## Au3Cu in P4/mmm
hybrid DFT (HSE06) results
minimum optical phonon frequency ω_min at the Γ point (imaginary modes negative): 57.76 cm⁻¹

## amorphous Si0.48Al0.32Y0.2O1.74
r2SCAN+rVV10 results
remark: a learned potential made the glass; this method failed its lab check; its conductivities tend to be low
κ_AF at 600 K: 1.01 W/(m·K)